Formula & Space group & System & Theory & Phonon frequency below which 50% of the heat is carried [cm⁻¹] & Phonon frequency below which 90% of the heat is carried [cm⁻¹] \\
\hline
ScSbS3 & P2_1/m & temp. 300 K & r2SCAN+rVV10 & 40 & 128 \\